Computed values

* Pd (palladium) (space group I4/mmm): PBEsol cell volume V (2 atoms) 29.40 Å³, volume per atom 14.70 Å³